Computed values

## InLa2Si (space group No. 38)
r2SCAN results
volume of the conventional unit cell (16 atoms): 468.0 Å³

## NiO24Ti11 (space group No. 3)
r2SCAN+U results
unit-cell volume: 364.0 Å³
number of atoms in the cell: 36
volume per atom: 10.11 Å³

## P6Pb2SiZn3 (space group No. 5)
PBEsol results
volume of the unit cell (24 atoms): 521.6 Å³

## 4H-zinc sulfide
RPBE results
unit cell volume: 166.5 Å³
number of formula units Z: 4

## C18H34Ge4S2 (space group P-1)
r2SCAN+rVV10 results
volume of the conventional unit cell: 625.2 Å³
number of formula units Z: 1

## CoS4V (space group No. 65)
LDA results
unit-cell volume: 184.1 Å³
number of formula units Z: 2
volume per atom: 15.34 Å³

## AsIn5NP3 (space group No. 8)
PBE results
unit-cell volume (Z = 2): 491.6 Å³

## AsF2K5S4 (space group No. 38)
r2SCAN+rVV10 results
volume of the conventional unit cell (Z = 2): 653.5 Å³
volume per atom: 27.23 Å³